Computed values

HSE06 gives Ba₂SrSiO₅ [I4/mcm] a total spin moment per formula unit of 0.00 μB.
r²SCAN predicts that ScHfZr₃C₄Sb [P6₃mc] has a total spin moment per formula unit of 0.00 μB.